Calculated properties

compound	symmetry	system	functional	remark	result
HfTiMo	Amm2, #38	-	DFT-r2SCAN	-	theoretical Eg 0.00 eV
TaAl2	I41/amd, #141	-	DFT-r2SCAN	-	ρ 8.16 g/cc; E_compound − E_competing phases 87 meV atom⁻¹; cohesion energy 5.32 eV/atom; DOS(EF) 0.307 per eV per atom
2H-molybdenum disulfide	P63/mmc, #194	pair made of Re incorporated on the Mo sublattice and N incorporated on the S sublattice (ReMo–NS)	DFT-HSE06	the donor level of Re_Mo is probably too deep	pair binding energy (Fermi energy at mid-gap, energy released on pairing) 0.53 eV; pair binding energy (neutral defects, energy released on pairing) 1.25 eV
TiTa2O6	P42/mnm, #136	-	r²SCAN+U	-	theoretical Eg 0.43 eV
Ni12GaSn3	P4/mmm, #123	-	DFT-r2SCAN	-	shortest Ni–Ga bond length 2.48 angstrom; dNN(Ni–Ni) 2.48 angstrom; shortest Ni–Sn bond length 2.59 angstrom
RbK2ReO4	I-4	-	DFT-r2SCAN	-	V/N 19.3 Å^3/atom
antiperovskite Mn3ZnN	Pm-3m	-	DFT-r2SCAN	-	Mn phonon band center 211 cm⁻¹; Zn phonon band center 143 cm⁻¹; N phonon band center 543 cm⁻¹
Rb2Cu2ZrTe4	C222, #21	-	r²SCAN+rVV10	-	Rb 4p orbital occupancy per atom 6.0; occupied Rb 4p band centre relative to the VBM -11.65 eV; Cu 3d orbital occupancy per atom 9.8; occupied Cu 3d band centre relative to the VBM -2.14 eV; Zr 4d orbital occupancy per atom 3.1; occupied Zr 4d band centre relative to the VBM -2.27 eV
Y3NTe3	P21/c, #14	-	r²SCAN+rVV10	-	zz component of the N electric-field-gradient tensor in its principal axis system 0.86 ×10²¹ V/m²; ηQ(N) 0.26; absolute value of the nuclear quadrupole coupling constant of nitrogen 0.424 MHz; highest-frequency N NQR line 0.345 MHz
Mg15In4Sn	P4/mmm, #123	-	DFT-r2SCAN	-	E_f -0.12 eV/atom
ordered Mg0.75Hg0.25Se	P-43m, #215	biaxially strained by +2.4% in the (111) plane	PET-MAD-S 1.6 (machine-learned potential)	-	Tr(κL)/3 at 300 K 3.206 W/(m·K); κL perpendicular to c at 300 K 3.219 W/(m·K); c-axis κ_lat at 300 K 3.180 W/(m·K); κl,avg (300 K, no isotope scattering) 3.288 W/(m·K)
hafnium silicate	I41/amd, #141	pair made of P incorporated on the Si sublattice and B incorporated on the Si sublattice (PSi–BSi)	DFT-HSE06	some electrons of B_Si–P_Si(-4) may be the host's own; B_Si–P_Si(-4) may not be converged	(4-/2-) level relative to the valence band maximum 6.65 eV; (4-/2-) level's depth below the conduction band minimum 0.59 eV
Lu2MnO2Se2	P-4m2, #115	-	DFT-r2SCAN	-	energy above hull (E_hull) 41 meV atom⁻¹; cohesion energy 5.86 eV/atom; ρ 7.75 g/cc
MgAg2GeSe4	I-42m, #121	fixed MgAg2SnSe4 cell	DFT-r2SCAN	-	lowest zone-centre optic mode frequency (negative when imaginary) 40.80 cm⁻¹
SrZr4(AsO4)6	R-3, #148	p-type transport	r²SCAN+SOC	The holes are so heavy that they may hop rather than move in bands, which the calculation assumes	thermoelectric power (TEP) at 300 K with doping of 1e+18 per cubic centimetre 782 μV K⁻¹; thermoelectric power (TEP) at 300 K with doping of 1e+19 per cubic centimetre 584 μV K⁻¹; thermoelectric power (TEP) at 300 K with doping of 1e+20 per cubic centimetre 385 μV K⁻¹; thermoelectric power (TEP) at 300 K with doping of 1e+21 per cubic centimetre 182 μV K⁻¹
matlockite-type samarium oxychloride	-	-	GW (G0W0@r²SCAN)	4f levels left out	theoretical minimum direct band gap 7.02 eV; quasiparticle renormalization factor Z at the VBM 0.78; QP weight at the CBM 0.85